Computed values

1. PbFCl-type SrFCl: PET-OMat-S (machine-learned potential) unit cell volume 122.7 Å³, number of formula units Z 2
2. Hg24Cd7TiSe32 (Cm): r²SCAN+rVV10 unit cell volume (128 atoms) 3693 Å³
3. Pt₄S₂Se₅Te (P3m1): HSE06+D3(BJ) (remark: doubtful: it relaxed to a cell whose proportions differ from the given one's by over 8%) unit cell volume 227.1 Å³, number of formula units Z 1
4. LiZn₂AlSe₄ (I4̄2m): r²SCAN+rVV10 unit cell volume 360.3 Å³, number of formula units Z 2
5. CdIn (Cmmm): rev-vdW-DF2 unit cell volume (12 atoms) 294.8 Å³, volume per atom 24.57 Å³
6. BaAuAgGe2 (I-4m2): r²SCAN+SOC unit cell volume (10 atoms) 227.4 Å³
7. Tl₃SbSe₃ (R3m): LDA unit cell volume (hexagonal axes, Z = 3) 591.6 Å³
8. Hf₂Ti₃VIn₂C₂ (Fmmm): SevenNet-0 (machine-learned potential) unit cell volume 638.8 Å³, number of atoms in the cell 40